Calculated properties

compound	space group	theory	hole effective mass along c [m_e]	effective hole mass m_h along the reciprocal axis a* [m_e]	b-axis hole effective mass [m_e]
MoO2Br2	Cc	r2SCAN+rVV10	0.73	1.9	17